When Fm-3m Au(110) on I23 Bi12SiO20(110) is calculated with r2SCAN+rVV10 with HSE06 band edges (remark: this method failed a lab check: a barrier's change between two metals on one substrate), the p-type Schottky barrier is 2.35 eV. When a gallium nitride channel with an a-Si₀.₆Al₀.₄O₁.₈ dielectric is calculated with r2SCAN with hybrid band edges (remark: a learned potential made the glass), the hole barrier height is 1.54 eV. When the a-HfSiO₄–largely disordered Pt₃Zr interface, with 7 interfacial O atoms per nm² is calculated with r2SCAN with HSE06 band edges (remark: a learned potential made the glass; doubtful), the p-type Schottky barrier is 3.278 eV. When crystalline Mo3TaC4 on amorphous HfO2 with 4.5 O/nm² between them is calculated with r2SCAN with HSE06 band edges (remark: a learned potential made the glass; doubtful), the p-type Schottky barrier is 3.793 eV.